{"formula": "WMo₂Te₂S₄", "sg": "P3m1, #156", "xc": "r2SCAN+rVV10", "energy above the hull (EAH) [meV/atom]": 86, "cohesive energy per atom [eV per atom]": 4.84, "electronic DOS g(EF) [per eV per atom]": 0.07, "bare Sommerfeld coefficient [mJ/(mol K²)]": 1.44, "ρ [g/cm3]": 6.69, "SOC-corrected formation energy [eV per atom]": -0.641}
{"formula": "In₂TiSe₅ (indium titanium selenide)", "sg": "P1̄, #2", "xc": "a learned potential, harmonic, at constant volume, without any electrons' part, on a structure that the potential relaxed and DFT didn't", "constant-volume heat capacity CV at 298 K (MLIP, harmonic approximation) [J/(mol K)]": 190.4}
{"formula": "Mg3ZnN", "sg": "Pm-3m", "case": "temperature: 300", "xc": "self-consistent phonons (a learned potential corrected by r2SCAN, on DFT's structure as the potential relaxed it when warm)", "SCPH vibrational entropy S_vib at room temperature (r2SCAN-corrected potential) [J/(mol K)]": 127.5, "SCPH stabilisation temperature with a machine-learned force field corrected to the r2SCAN level [K]": 0.0, "anharmonicity score at room temperature for classical nuclei from SCPH with an r²SCAN-corrected ML potential": 0.22}
{"formula": "AuSn₄ alloyed with Co at 2 of 4 Au positions", "xc": "r²SCAN", "volumetric change from elements to compound [%]": -4.66, "formation energy (E_form) [eV/atom]": -0.0522, "formation energy relative to competing phases [eV/atom]": 0.0016}